{"compound": "Sc₆PdAs₂Se₃", "space_group": "C2/m, monoclinic", "method": "r2SCAN meta-GGA", "mean imaginary part of the interband dielectric function from 800 to 2500 nm": 22}
{"compound": "Pt₅Au₃", "space_group": "Cmmm, orthorhombic", "method": "r2SCAN meta-GGA", "mean imaginary part of the interband dielectric function from 800 to 2500 nm": 48}
{"compound": "NbRuPd₂", "space_group": "Pmma, orthorhombic", "method": "r2SCAN meta-GGA", "mean imaginary part of the interband dielectric function from 800 to 2500 nm": 57}
{"compound": "La8GeSb3Te4", "space_group": "R-3m", "method": "r²SCAN+rVV10", "mean imaginary part of the interband dielectric function from 800 to 2500 nm": 1.6}
{"compound": "Ti₂Ni₂PtCuAl₂", "space_group": "P-4m2, tetragonal", "method": "r2SCAN meta-GGA", "mean imaginary part of the interband dielectric function from 800 to 2500 nm": 32}
{"compound": "LaTi₂Co₂", "space_group": "I4/mmm, tetragonal", "method": "r2SCAN meta-GGA", "mean imaginary part of the interband dielectric function from 800 to 2500 nm": 36}
{"compound": "La2PtSi2", "space_group": "C2/m", "method": "r2SCAN meta-GGA", "mean imaginary part of the interband dielectric function from 800 to 2500 nm": 25}
{"compound": "AgAu4Zn", "space_group": "C2/m", "method": "r2SCAN meta-GGA", "mean imaginary part of the interband dielectric function from 800 to 2500 nm": 23}
{"compound": "Zr₃ZnGa₃", "space_group": "C2/m, monoclinic", "method": "r2SCAN meta-GGA", "mean imaginary part of the interband dielectric function from 800 to 2500 nm": 31}
{"compound": "HfTaNi₆", "space_group": "P-6m2, hexagonal", "method": "r2SCAN meta-GGA", "mean imaginary part of the interband dielectric function from 800 to 2500 nm": 29}
{"compound": "Sr2InGe", "space_group": "P21/m", "method": "r2SCAN meta-GGA", "mean imaginary part of the interband dielectric function from 800 to 2500 nm": 8.7}
{"compound": "Ca₂Ir₂Ge", "space_group": "C2/c, monoclinic", "method": "r2SCAN meta-GGA", "mean imaginary part of the interband dielectric function from 800 to 2500 nm": 23}
{"compound": "BaAu3Al", "space_group": "Immm", "method": "r2SCAN meta-GGA", "mean imaginary part of the interband dielectric function from 800 to 2500 nm": 33}
{"compound": "Nb3Ru2Au", "space_group": "P4/mmm", "method": "r2SCAN meta-GGA", "mean imaginary part of the interband dielectric function from 800 to 2500 nm": 48}
{"compound": "V₄W₅", "space_group": "C2/m, monoclinic", "method": "r2SCAN meta-GGA", "mean imaginary part of the interband dielectric function from 800 to 2500 nm": 42}
{"compound": "LaIr2Sn2", "space_group": "I4/mmm", "method": "r2SCAN meta-GGA", "mean imaginary part of the interband dielectric function from 800 to 2500 nm": 24}
{"compound": "scandium bismuthide", "space_group": "P6₃/mmc, hexagonal", "method": "r²SCAN+rVV10", "mean imaginary part of the interband dielectric function from 800 to 2500 nm": 14}
{"compound": "Cu₃Au₄Ga", "space_group": "Pmma, orthorhombic", "method": "r2SCAN meta-GGA", "mean imaginary part of the interband dielectric function from 800 to 2500 nm": 31}
{"compound": "Y₂Ir₅B₂", "space_group": "R-3m, rhombohedral", "method": "r2SCAN meta-GGA", "mean imaginary part of the interband dielectric function from 800 to 2500 nm": 48}
{"compound": "Zr₅Rh₂Al₄", "space_group": "Pbam, orthorhombic", "method": "r2SCAN meta-GGA", "mean imaginary part of the interband dielectric function from 800 to 2500 nm": 45}
{"compound": "Y₃SnS₂", "space_group": "Immm, orthorhombic", "method": "r2SCAN meta-GGA", "mean imaginary part of the interband dielectric function from 800 to 2500 nm": 8.5}
{"compound": "Zr₃Al", "space_group": "P6₃/mmc, hexagonal", "method": "r2SCAN meta-GGA", "mean imaginary part of the interband dielectric function from 800 to 2500 nm": 50}
{"compound": "Y₅AuZn₄", "space_group": "P4/mmm, tetragonal", "method": "r2SCAN meta-GGA", "mean imaginary part of the interband dielectric function from 800 to 2500 nm": 23}
{"compound": "Ta₂PdSe₂S₄", "space_group": "C2/m, monoclinic", "method": "r²SCAN+rVV10", "mean imaginary part of the interband dielectric function from 800 to 2500 nm": 4.5}
{"compound": "YRuRhSi₂", "space_group": "I-4m2, tetragonal", "method": "r2SCAN meta-GGA", "mean imaginary part of the interband dielectric function from 800 to 2500 nm": 19}
{"compound": "SnNb₄Se₈", "space_group": "C2/m, monoclinic", "method": "r²SCAN+rVV10", "mean imaginary part of the interband dielectric function from 800 to 2500 nm": 5.2}
{"compound": "Y2Rh5Sb2", "space_group": "P4/mmm", "method": "r2SCAN meta-GGA", "mean imaginary part of the interband dielectric function from 800 to 2500 nm": 42}
{"compound": "Dy₂Al₃Si₂", "space_group": "C2/m, monoclinic", "method": "r2SCAN meta-GGA", "mean imaginary part of the interband dielectric function from 800 to 2500 nm": 31}
{"compound": "Ti₄CrTc₅", "space_group": "P4/mmm, tetragonal", "method": "r2SCAN meta-GGA", "mean imaginary part of the interband dielectric function from 800 to 2500 nm": 43}
{"compound": "Mg₂Pd₃", "space_group": "C2/m, monoclinic", "method": "r2SCAN meta-GGA", "mean imaginary part of the interband dielectric function from 800 to 2500 nm": 31}
{"compound": "Ni₅PtSn₂", "space_group": "I4/mmm, tetragonal", "method": "r2SCAN meta-GGA", "mean imaginary part of the interband dielectric function from 800 to 2500 nm": 61}
{"compound": "ThPt₂Si₂", "space_group": "P4/nmm, tetragonal", "method": "r2SCAN meta-GGA", "mean imaginary part of the interband dielectric function from 800 to 2500 nm": 21}